First-principles data

## IrMg2Na3O6 (C2/m, #12)
r2SCAN shifted to the HSE06 gap results
refractive index n (λ → ∞): 2.48
optical permittivity ε_opt: 6.17
long-wavelength Δn: 0.938
birefringence value (Δn) at λ = 589 nm: 2.618
photon energy at which the direct absorption coefficient reaches 1 μm⁻¹: 1.58 eV
calculated blueshift of the absorption onset from the bandgap: 0.01 eV